formula	symmetry	system	method	remark	result	experiment
ordered HgS0.8Se0.2	Imm2	-	DFT (PBEsol)	-	volume 26.0 Å³/atom	-
Te-I	-	(10-11) slab, Te termination above Te and Te	r²SCAN+rVV10	-	work function 4.80 eV	Te (A8, P3121): work function 4.76 eV (photoelectric)
V11Ge8	Pnma	-	r2SCAN meta-GGA	metallic, and in good metals electrons carry most of the heat	bulk over shear modulus 1.27; longitudinal sound speed 6.11 km/s; transverse sound speed 3.79 km/s; mean sound speed 4.18 km/s; Debye temperature 514 K; minimum lattice thermal conductivity 1.3 W/(m K)	-
Ti3NbPd	C2/m	-	r2SCAN meta-GGA	-	mean Bader basin volume (Ti) 13.2 Å³; mean Bader basin volume (Nb) 21.6 Å³; mean Bader basin volume (Pd) 21.7 Å³	-
ordered Nb3In0.25Al0.75	Pmmm	-	r2SCAN meta-GGA	-	unscreened plasma energy of free electrons 3.17 eV; lowest plasmon 18.91 eV; plasmonic quality −ε1/ε2 at 633 nm 0.07; sunlight absorbed by an opaque piece 37 %; daylight through a 10 nm film 19 %; width of hyperbolic range 0.00 eV	-
La5Ni2In	I4/mcm	-	r2SCAN meta-GGA	-	magnetisation 0.027 T; spin polarisation at Fermi level -12 %	-
In5SnBi2	Pbam	-	r²SCAN+rVV10	-	plasma frequency 6.12 eV; rms Fermi velocity 9.38 ×10⁵ m/s; resistivity times mean free path 13.1 ×10⁻¹⁶ Ω m²; lowest plasma frequency 5.64 eV; highest plasma frequency 6.72 eV; resistivity times mean free path along best axis 11.3 ×10⁻¹⁶ Ω m²	-
La2CrC2	C2/m	-	r2SCAN meta-GGA	-	mean Bader charge (La) 1.43 e; mean Bader charge (Cr) 0.64 e; mean Bader charge (C) -1.75 e	-
CuGaGeS4	I-4	-	r2SCAN meta-GGA	-	largest shear thickness coupling k2 0.4 %; largest clamped film e31f 0.13 C/m²; largest harvesting figure 0.2 GPa	-
karrooite (MgTi2O5)	Cmcm	Mg migration by the vacancy mechanism, charge: 2, path: the easiest that leads in all three directions	r²SCAN on a learned potential's paths	-	migration barrier in all three directions 3.94 eV	-
Mn7Fe3	P21	-	r2SCAN meta-GGA	-	net moment 1.05 μB/atom	-
Sr2UPuN4	P2/m	-	r2SCAN meta-GGA	-	nearest neighbours (U–N) 2.25 Å; nearest neighbours (Pu–N) 2.44 Å; nearest neighbours (Sr–N) 2.67 Å	-
TiAu4Ag	C2/m	-	r2SCAN meta-GGA	-	bulk modulus 141 GPa	-
La3Ga4Si6	P-3m1	-	r2SCAN meta-GGA	-	plasma frequency 3.67 eV; rms Fermi velocity 4.89 ×10⁵ m/s; resistivity times mean free path 20.9 ×10⁻¹⁶ Ω m²; lowest plasma frequency 1.47 eV; highest plasma frequency 4.38 eV; resistivity times mean free path along best axis 15.2 ×10⁻¹⁶ Ω m²	-
Rb3OsO4(OH)2	P2_1/m	-	r2SCAN meta-GGA	-	mean Bader charge (Rb) 0.87 e; mean Bader charge (Os) 2.72 e; mean Bader charge (O) -1.08 e; mean Bader charge (H) 0.57 e	-
BiMgZnO4	Imma	-	HSE06 hybrid DFT	-	sizes of the largest moments within atomic spheres (O) 0.18 μB; sizes of the largest moments within atomic spheres (Bi) 0.11 μB	-